Simulation summary

We ran PBEsol+DMFT on Zn substituting for Cr in NaCaCrH6 (F-43m) (1 in 4) and found that its largest long-lived d-shell local moment in the paramagnetic state is 3.236 Bohr magnetons and its largest instantaneous d-shell moment m$_{inst}$ is 3.415 Bohr magnetons.

We ran PBEsol+DMFT on fluorite-type CoSi2 (Fm-3m) (+1% biaxial strain in the (110) plane) and found that its largest long-lived d-shell local moment in the paramagnetic state is 0.067 Bohr magnetons, its largest instantaneous d-shell moment m$_{inst}$ is 1.278 Bohr magnetons and its quasiparticle mass enhancement is 1.113.

We ran PBEsol+DMFT on MgNb2B6 (P6/mmm) and found that its largest long-lived d-shell local moment in the paramagnetic state is 0.098 Bohr magnetons, its largest instantaneous d-shell moment m$_{inst}$ is 1.676 Bohr magnetons and its quasiparticle mass enhancement is 1.052.

When Pd$_{4}$AuIn (C2/m) is calculated with PBEsol+DMFT, the largest long-lived d-shell local moment in the paramagnetic state is 0.019 Bohr magnetons, the largest instantaneous d-shell moment m$_{inst}$ is 0.658 Bohr magnetons and the quasiparticle mass enhancement is 1.043.

We ran PBEsol+DMFT on Fe$_{3}$Co$_{2}$Ni(110) surface (P4mm) (6.9 Å film) and found that its largest long-lived d-shell local moment in the paramagnetic state is 2.603 Bohr magnetons and its largest instantaneous d-shell moment m$_{inst}$ is 2.799 Bohr magnetons.

When Li$_{2}$TaNbO$_{4}$ (P$\bar{3}$m1) (2 + 2 superlattice) is calculated with PBEsol+DMFT, the largest long-lived d-shell local moment in the paramagnetic state is 0.023 Bohr magnetons and the largest instantaneous d-shell moment m$_{inst}$ is 1.510 Bohr magnetons.

When Dy2IrRu3Si4 (C222) is calculated with PBEsol+DMFT, the largest long-lived d-shell local moment in the paramagnetic state is 0.067 Bohr magnetons, the largest instantaneous d-shell moment m$_{inst}$ is 1.419 Bohr magnetons and the quasiparticle mass enhancement is 1.056.

We ran PBEsol+DMFT on a Ga atom occupying a Co lattice site ($\mathrm{Ga_{Co}}$) in MnCoPt$_{6}$ (P4/mmm) (1 in 4) (remark: not the ground state) and found that its largest long-lived d-shell local moment in the paramagnetic state is 3.952 Bohr magnetons and its largest instantaneous d-shell moment m$_{inst}$ is 4.059 Bohr magnetons.

We ran PBEsol+DMFT on Mn$_{3}$Pd$_{4}$Zn (I4/mmm) and found that its largest long-lived d-shell local moment in the paramagnetic state is 3.957 Bohr magnetons and its largest instantaneous d-shell moment m$_{inst}$ is 4.039 Bohr magnetons.

When TiIr (P4/mmm) (-2.4% uniaxial strain along [001]) is calculated with PBEsol+DMFT, the largest long-lived d-shell local moment in the paramagnetic state is 0.143 Bohr magnetons, the largest instantaneous d-shell moment m$_{inst}$ is 1.571 Bohr magnetons and the quasiparticle mass enhancement is 1.128.

We ran PBEsol+DMFT on YNi (Pm$\bar{3}$m) and found that its largest long-lived d-shell local moment in the paramagnetic state is 0.060 Bohr magnetons, its largest instantaneous d-shell moment m$_{inst}$ is 1.010 Bohr magnetons and its quasiparticle mass enhancement is 1.193.

When a Zn atom occupying an In lattice site ($\mathrm{Zn_{In}}$) in BaInCrF$_{6}$ (P3m1) (1 in 6) is calculated with PBEsol+DMFT, the largest long-lived d-shell local moment in the paramagnetic state is 2.932 Bohr magnetons and the largest instantaneous d-shell moment m$_{inst}$ is 3.012 Bohr magnetons.

We ran PBEsol+DMFT on a (100) surface slab of Pt$_{3}$Ni (about 8 Å thick, with Co for the outermost Ni) and found that its largest long-lived d-shell local moment in the paramagnetic state is 1.821 Bohr magnetons and its largest instantaneous d-shell moment m$_{inst}$ is 1.978 Bohr magnetons.

When MnAgAu$_{2}$S$_{4}$ (I$\bar{4}$2m) is calculated with PBEsol+DMFT, the largest long-lived d-shell local moment in the paramagnetic state is 2.236 Bohr magnetons and the largest instantaneous d-shell moment m$_{inst}$ is 2.813 Bohr magnetons.

We ran PBEsol+DMFT on rutile VO2 (P42/mnm) and found that its largest long-lived d-shell local moment in the paramagnetic state is 0.647 Bohr magnetons, its largest instantaneous d-shell moment m$_{inst}$ is 1.573 Bohr magnetons and its quasiparticle mass enhancement is 2.009.

We ran PBEsol+DMFT on Zr2PdMn3Al2 (P3m1) (-1.6% biaxial strain in the (10-10) plane) and found that its largest long-lived d-shell local moment in the paramagnetic state is 2.632 Bohr magnetons and its largest instantaneous d-shell moment m$_{inst}$ is 3.036 Bohr magnetons.